Calculations on UIrGa (space group P6̄2m, no. 189) with r²SCAN yield a modulus of rigidity of 56.6 GPa, an E of 151 GPa, a negative ratio of transverse to axial strain of 0.33, a density of 14.6 g cm⁻³, a modulus of hydrostatic compression of 146 GPa and a universal anisotropy factor AU of 0.19. With r²SCAN, we obtain for Sr6Au(CN2)2N3 (space group P21212) a modulus of rigidity of 28.3 GPa, an E of 73.9 GPa, a negative ratio of transverse to axial strain of 0.30, a density of 4.94 g cm⁻³, a modulus of hydrostatic compression of 62.0 GPa and a universal anisotropy factor AU of 0.40. Calculations on Y₆Ru₅Cu (space group Cmmm, no. 65) with r²SCAN yield a modulus of rigidity of 46.3 GPa, an E of 122 GPa, a negative ratio of transverse to axial strain of 0.32, a density of 7.75 g cm⁻³, a modulus of hydrostatic compression of 111 GPa and a universal anisotropy factor AU of 0.21. Calculations on tetragonal scheelite BiVO4 (space group I41/a) with r²SCAN yield a modulus of rigidity of 46 GPa and an E of 125 GPa. Calculations on Ni2PtAl (space group P4/mmm) with r²SCAN yield a modulus of rigidity of 105 GPa, an E of 270 GPa, a negative ratio of transverse to axial strain of 0.29, a density of 11.4 g cm⁻³, a modulus of hydrostatic compression of 215 GPa and a universal anisotropy factor AU of 0.73. Calculations on ZrNb₂AlB₈ (space group P6/mmm, no. 191) with r²SCAN yield a modulus of rigidity of 173 GPa, an E of 419 GPa, a negative ratio of transverse to axial strain of 0.21, a density of 5.79 g cm⁻³, a modulus of hydrostatic compression of 241 GPa and a universal anisotropy factor AU of 0.65. With r²SCAN, we obtain for Sr₂PdZn₃Ga₄ (space group P4̄m2, no. 115) a modulus of rigidity of 28.2 GPa, an E of 73.6 GPa, a negative ratio of transverse to axial strain of 0.31, a density of 6.23 g cm⁻³, a modulus of hydrostatic compression of 62.7 GPa and a universal anisotropy factor AU of 0.53. Calculations on Ta2Ni3Be (space group P63/mmc) with r²SCAN yield a modulus of rigidity of 117 GPa and an E of 298 GPa. Calculations on HfV3C2As2 (space group P3m1) with r²SCAN yield a modulus of rigidity of 131 GPa, an E of 324 GPa, a negative ratio of transverse to axial strain of 0.23, a density of 8.24 g cm⁻³, a modulus of hydrostatic compression of 203 GPa and a universal anisotropy factor AU of 0.29. With r²SCAN, we obtain for RuAsP (space group P2/m, no. 10) a modulus of rigidity of 133 GPa and an E of 320 GPa. Calculations on Ag₃Bi₃SnS₈ (space group R3̄m, no. 166) with r²SCAN yield a modulus of rigidity of 20.4 GPa, an E of 54.8 GPa, a negative ratio of transverse to axial strain of 0.35, a density of 6.30 g cm⁻³, a modulus of hydrostatic compression of 58.4 GPa and a universal anisotropy factor AU of 0.78. With r²SCAN, we obtain for Sc₄SeS₃ (space group P6₃/mmc, no. 194) a modulus of rigidity of 59.6 GPa, an E of 150 GPa, a negative ratio of transverse to axial strain of 0.26, a density of 4.02 g cm⁻³, a modulus of hydrostatic compression of 102 GPa and a universal anisotropy factor AU of 0.42. Calculations on NiAuIn2 (space group P-3m1) with r²SCAN yield a modulus of rigidity of 27.7 GPa, an E of 76.0 GPa, a negative ratio of transverse to axial strain of 0.37, a density of 10.2 g cm⁻³, a modulus of hydrostatic compression of 97.1 GPa and a universal anisotropy factor AU of 2.1. Calculations on La₃Y₇ (space group C2/m, no. 12) with r²SCAN yield a modulus of rigidity of 20.3 GPa, an E of 50.4 GPa, a negative ratio of transverse to axial strain of 0.24, a density of 4.99 g cm⁻³, a modulus of hydrostatic compression of 32.1 GPa and a universal anisotropy factor AU of 0.55. With r2SCAN+U, we obtain for Li₄Ni₃Mn₃W₂O₁₆ (space group Cm, no. 8) a modulus of rigidity of 70 GPa and an E of 177 GPa. Calculations on TiFe₄Si₃ (space group P4/mmm, no. 123) with r²SCAN yield a modulus of rigidity of 172 GPa, an E of 423 GPa, a negative ratio of transverse to axial strain of 0.23, a density of 6.90 g cm⁻³, a modulus of hydrostatic compression of 264 GPa and a universal anisotropy factor AU of 0.02.